r²SCAN+rVV10 predicts that barium samarium indium sulfide (Ba2SmInS5) (Cmc21) has an electron band mass of 0.34 m_e.
r²SCAN gives MgSiF6 (P-31c) an electron DOS effective mass of 0.55 m_e, an effective density of states in the conduction band at 300 K of 1e+19 cm⁻³, an energy separation to the next conduction band of 1.96 eV, an effective hole mass of 15 m_e, a mdh* of 28 m_e and a Nv at 300 K of 3.7e+21 cm⁻³.
HSE06 + SOC predicts that calcium copper antimonide (CaCuSb) (P63/mmc) has a thermopower S (undoped, T = 300 K) of 44 μV/K, a thermopower S (undoped, T = 600 K) of 5 μV/K and a thermopower S (undoped, T = 900 K) of -2 μV/K.
LAK gives ordered GeS0.25Se0.5Te0.25 (P2/m) (at a pressure of 4.5 GPa) a calculated bandgap energy of 0.00 eV.
r²SCAN+rVV10 predicts that cesium lithium indium bromide (CsLiInBr3) (P21/m) has a m*h,b of 5.0 m_e, a hole effective mass along a direction 5° from [101] of 8.5 m_e and a hole effective mass along a direction 5° from [10−1] of 48 m_e.
SevenNet-0 (machine-learned potential) gives a neutral H interstitial defect in intermetallic Ti6Co5 (Cmmm) (Ti-rich environment, 33 atoms per supercell) a formation energy E_f of -0.28 eV.
r²SCAN+rVV10 with HSE06 band edges predicts that N substituting for Te in rhombohedral Bi2Te3 (direct coordinates 0 0 0.21, Wyckoff symbol 6c) has a transition level ε(0/1-) measured from the VBM of 0.00 eV and a transition level ε(0/1-) measured down from the CBM of 0.85 eV.
r²SCAN predicts that intermetallic NdPt2 (Fd-3m) has a Vzz(Nd) of 0.00 ×10²¹ V/m².